DFT results

compound	symmetry	system	method	bulk modulus K [GPa]
LaZnHfAs3	P21/m	-	DFT-PBEsol	72
Sr2Ca2Cd2P2BiSb	Cm	-	PET-OMAD-S (machine-learned potential)	40
Zr2WRe3	P63/mmc	-	DFT-r2SCAN	254
W2Co6Al3Cu	I4mm	-	DFT-r2SCAN	232
Ti3WCu2	P4/mmm	-	DFT-r2SCAN	149
C7H6Cl4N2O2	Cc	-	r²SCAN+rVV10	14
KNaCdO2	C2/m	-	DFT-r2SCAN	38
TaCu	P21/m	on the lattice of TaRh	DFT-r2SCAN	142